Computed values

crystal & space group & theory & result \\
\hline
Ga2La & P6/mmm & PW91 & volume of the conventional unit cell (Z = 1) 72.74 Å³; volume per atom 24.25 Å³ \\
sodium telluride (Na2Te) & Fm-3m & RPBE & volume of the conventional unit cell 414.5 Å³; number of atoms in the cell 12 \\
InPtY2 & P4/mmm & PET-OMat-S (machine-learned potential) & volume of the conventional unit cell (Z = 1) 96.53 Å³; volume per atom 24.13 Å³ \\
AsFO2Pb & Cmcm & r²SCAN & volume of the conventional unit cell (Z = 4) 304.4 Å³; volume per atom 15.22 Å³ \\